Formula; Space group; Theory; Result
BeMgSn2P4; I-42m, No. 121; HSE06; volume of the unit cell (Z = 2) 353.5 Å³
Pb3Sn3Te2Se4; Cm, No. 8; MACE-MPA-0 (machine-learned potential); volume of the unit cell (Z = 4) 1491 Å³
Tl2Cu2TiS4; P42/mcm, No. 132; r²SCAN; "unit cell volume 399.2 Å³; number of atoms in the cell 18"
Ge6SiC5; Cm; r²SCAN; "conventional cell volume 320.2 Å³; number of formula units Z 2"
AlPS4; P42/nmc, No. 137; r²SCAN+rVV10; "unit-cell volume 302.4 Å³; number of formula units Z 2"
HfGeSi2O8; Immm, No. 71; LAK; "cell volume (24 atoms) 227.8 Å³; volume per atom 9.490 Å³"
MnFe3Si4; R3; r²SCAN; "volume of the unit cell (hexagonal axes) 266.9 Å³; number of formula units Z 3; volume per atom 11.12 Å³"
alpha-Ti; -; PBEsol; "conventional cell volume (2 atoms) 33.35 Å³; volume per atom 16.68 Å³"
NaZr4Te8; R-3m; r²SCAN; "unit cell volume (hexagonal axes, Z = 3) 1312 Å³; volume per atom 33.65 Å³"
AuGaTe2; R-3m, No. 166; PBE; unit cell volume (hexagonal axes, Z = 3) 298.6 Å³
LaGdO2Cl2; P4mm, No. 99; r²SCAN; "cell volume V 111.3 Å³; number of atoms in the cell 6; volume per atom 18.55 Å³"
FeSi-type RuSi; -; PET-OMAD-S (machine-learned potential); "conventional cell volume 103.0 Å³; number of atoms in the cell 8"